DFT results

PBEsol predicts that antifluorite disodium sulfide in #225 (biaxial ε∥ = +1%, (001) plane) has a modulus of rigidity (Hill average) of 18.02 GPa, a polycrystalline Young's modulus (Hill) of 44.52 GPa, an energy difference ΔE with respect to the unstrained lattice of 0.696 meV per atom, an average in-plane stress (σxx + σyy)/2 (tensile > 0) of 0.611 GPa and a ν (Hill average) of 0.235.

PET-OMAD-S (machine-learned potential) gives trigonal carborundum in #156 a modulus of rigidity (Hill average) of 154.3 GPa, a polycrystalline Young's modulus (Hill) of 368.3 GPa, an elastic constant C11 of 460.1 GPa, an elastic constant C12 of 87.44 GPa, an elastic constant C13 of 54.80 GPa and an elastic constant C33 of 488.8 GPa. In the lab, SiC (phase not stated) shows a shear modulus of 169 GPa (296 K, listed among synthetic fibers). In the lab, SiC (α, P63mc) shows a Young's modulus of 480 GPa (ceramic, hot-pressed).

PBEsol gives ZnO in F-43m (at 6 GPa) a modulus of rigidity (Hill average) of 33.39 GPa, a polycrystalline Young's modulus (Hill) of 94.13 GPa, an elastic constant C11 of 193.2 GPa, an elastic constant C12 of 163.2 GPa and an elastic constant C44 of 56.67 GPa. Experiment gives ZnO (P63mc) at ambient pressure a Young's modulus of 124 GPa (298 K). Experiment gives ZnO (wurtzite, P63mc) at ambient pressure a shear modulus of 44 GPa (ceramic).

r2SCAN gives tetragonal MgHg₄S₅ in #119 (keeping the CdHg₄S₅ lattice) a modulus of rigidity (Hill average) of 16.72 GPa, a polycrystalline Young's modulus (Hill) of 45.36 GPa, an elastic constant C11 of 81.42 GPa, an elastic constant C12 of 31.05 GPa and an elastic constant C13 of 46.53 GPa.

MACE-MPA-0 (machine-learned potential) predicts that monoclinic CuInW₂O₈ in #3 has a modulus of rigidity (Hill average) of 38.44 GPa, a polycrystalline Young's modulus (Hill) of 103.6 GPa, a ν (Hill average) of 0.348, a speed of sound (longitudinal, polycrystalline) of 4.666 km/s, a transverse sound velocity vt of the polycrystalline aggregate of 2.254 km/s and a θD from the mean sound velocity of 326.5 K.

PBEsol gives orthorhombic Cd₂MgS₃ in #44 a modulus of rigidity (Hill average) of 17.68 GPa, a polycrystalline Young's modulus (Hill) of 48.32 GPa, a ν (Hill average) of 0.367, a speed of sound (longitudinal, polycrystalline) of 4.591 km/s and a transverse sound velocity vt of the polycrystalline aggregate of 2.107 km/s.

PBEsol gives rhombohedral RbYS₂ in #166 (biaxial ε∥ = -3%, (0001) plane) a modulus of rigidity (Hill average) of 30.89 GPa, a polycrystalline Young's modulus (Hill) of 77.91 GPa, an elastic constant C11 of 101.8 GPa, an elastic constant C12 of 31.55 GPa and an elastic constant C13 of 30.84 GPa.

GFN1-xTB (tight binding) predicts that tetragonal Sn₃Si₅ in #115 has a modulus of rigidity (Hill average) of 28.01 GPa, a polycrystalline Young's modulus (Hill) of 74.37 GPa, an elastic constant C11 of 112.8 GPa, an elastic constant C12 of 41.25 GPa, an elastic constant C13 of 59.13 GPa and an elastic constant C33 of 102.0 GPa.